DFT results

zincblende boron monophosphide | PBE | cell volume V 93.97 Å³ | number of atoms in the cell 8